DFT results

r2SCAN+U gives TmMoO4 in #15 an atomic volume of 11.7 Å³/atom. r2SCAN with HSE06 band edges predicts that the O vacancy in Ba3Ga2O6 in #139 (8g site at (0, 0.5, 0.09)) (remark: further charges may be stable; The perfect crystal gains by a distortion that a defect or a carrier set off in another calculation, so it is probably unstable at 0 K, and these numbers are for the undistorted form; Its formation energy is below zero at every Fermi level, so either the crystal takes up this defect in bulk, or a competing phase that would limit it isn't listed) has a double donor level (2+/+) above Ev of 2.35 eV, a double donor level (2+/+) below Ec of 0.07 eV, a donor level (+/0) above Ev of 2.40 eV and a donor level (+/0) below Ec of 0.02 eV. DFT-r2SCAN gives Ta2Cr2C3 in #166 a width of the spectral range with hyperbolic behavior of 0.00 eV, a chroma C* of 10, a L* of 83, a color coordinate a* of 1, a b* of 10 and a lowest plasma energy ħω_p over all polarisations of 0.75 eV. DFT-HSE06 gives Lu(OH)2Cl in #62 an ε∞ of 3.26, a RI of 1.81, a linear birefringence of 0.056, an electronic zero-frequency reflectivity R(0) of 0.082 and a clamped-ion polarisability of 6.90 Å³ per formula unit. r2SCAN+rVV10 gives amorphous Ta50Ti22Ge20Nb8 oxide (remark: a learned potential made the glass; this method failed its lab check; its conductivities tend to be low) a thermal conductivity at 300 K from Allen-Feldman theory of 0.670 W m⁻¹ K⁻¹ and a thermal diffusivity at 300 K of 0.310 mm²/s. r2SCAN+rVV10 gives the (0001) surface plane of Y8C3O in #166 (outermost layer 4 Y, subsurface C3O) an Y surface-atom displacement along the outward normal, referenced to the slab center of 0.00 angstrom. DFT-r2SCAN predicts that BaPd2In4 in #62 has an atomic volume of 24.5 Å³/atom. DFT-r2SCAN predicts that cubic perovskite BaNbO3 in #221 has a r2SCAN λ⟨ω²⟩ with spin-orbit correction where applied of 474 meV² and a logarithmically averaged phonon energy ħω_log of 38.2 meV.